Within r2SCAN+rVV10, a film of R3m GeTe(11-20) on Pnma SrHfO3(010) is found to have a work of separation per unit area of 0.699 J m-2, a shortest interatomic distance across the interface of 1.90 angstrom and an interface dipole potential of 1.17 eV.
Within r2SCAN+rVV10, Sr(001)/Ti-terminated Ti3AlC2(0001) is found to have an interface separation energy of 1.65 J m-2, an adhesion energy W_ad (capped at twice the metal's surface energy) of 0.837 J m-2, a contact angle θ of 0 ° and a vertical distance across the interface of 3.01 angstrom.
Within r2SCAN+rVV10, W(110) on LaPO4(010) (monazite structure) (remark: this method failed a lab check: a work of adhesion's change between two substrates) is found to have an interface separation energy of 0.970 J m-2, an adhesion energy W_ad (capped at twice the metal's surface energy) of 0.973 J m-2 and a contact angle θ of 139 °.
Cmcm CaPtO3(110) on Cmc21 Si2N2O(110) was studied in r2SCAN+rVV10, where its work of separation per unit area equals 2.15 J m-2, its shortest interatomic distance across the interface equals 1.41 angstrom and its interface dipole potential equals -1.73 eV.
Within r2SCAN+rVV10, Cmce Ga(100) on R-3m Sb(0001) is found to have a work of separation per unit area of 0.62 J m-2, a shortest interatomic distance across the interface of 3.10 angstrom and a ΔΦ (Ga relative to Sb) of 0.16 eV.
Ir(111)/graphite-structured C(0001) was studied in r2SCAN+rVV10 (remark: this method failed its lab check), where its interface separation energy equals 0.55 J m-2, its adhesion energy W_ad (capped at twice the metal's surface energy) equals 0.55 J m-2 and its contact angle θ equals 144 °.
a film of Pa-3 SrN2O6(100) on I-4 Cu2ZnSnS4(001) was studied in r2SCAN+rVV10, where its work of separation per unit area equals 0.312 J m-2, its shortest interatomic distance across the interface equals 2.08 angstrom and its interface dipole potential equals -0.282 eV.
Pnma CaZrO3(100) on I-42d CuGaSe2(110) was studied in r2SCAN+rVV10, where its work of separation per unit area equals 1.11 J m-2, its shortest interatomic distance across the interface equals 1.86 angstrom and its interface dipole potential equals -1.15 eV.
a film of P6/mmm NdGa2(10-12) on P-4m2 CdZnTe2(100) [zincblende (110)] was studied in r2SCAN+rVV10 (remark: this method failed a lab check: work of separation), where its work of separation per unit area equals 1.46 J m-2.
Within r2SCAN+rVV10, P3121 Te(10-10) on Pnma YF3(010) is found to have a work of separation per unit area of 0.216 J m-2, a shortest interatomic distance across the interface of 3.04 angstrom and an interface dipole potential of -0.0915 eV.
Within r2SCAN+rVV10, a film of I4/mmm Ba2ZrO4(001) on P42/mnm MgF2(100), coincidence cell 2 is found to have a work of separation per unit area of 0.437 J m-2, a shortest interatomic distance across the interface of 2.00 angstrom and an interface dipole potential of -2.62 eV.
Within r2SCAN+rVV10, a film of I4/mmm Sr3Ti2O7(001) on Pm-3m LaAlO3(100) is found to have a work of separation per unit area of 2.91 J m-2, a shortest interatomic distance across the interface of 1.84 angstrom and an interface dipole potential of -2.39 eV.
Within r2SCAN+rVV10, P63/mmc Sr(10-11) on I4/mcm Mo5Si3(110) is found to have a work of separation per unit area of 2.06 J m-2, a shortest interatomic distance across the interface of 2.90 angstrom and a ΔΦ (Sr relative to Mo5Si3) of -2.30 eV.
P63/mmc Ru(10-10) on Aem2 Bi2TeO5(100) was studied in r2SCAN+rVV10 (remark: this method failed a lab check: work of separation), where its work of separation per unit area equals 1.34 J m-2.
a film of Cmce KO(110) on R3m BaTiO3(11-20) was studied in r2SCAN+rVV10, where its work of separation per unit area equals 0.89 J m-2, its shortest interatomic distance across the interface equals 2.05 angstrom and its interface dipole potential equals -2.14 eV.
Within r2SCAN+rVV10, a film of Pnma GdScO3(100) on Fm-3m LaN(100) is found to have a work of separation per unit area of 1.04 J m-2, a shortest interatomic distance across the interface of 2.29 angstrom and an interface dipole potential of 0.604 eV.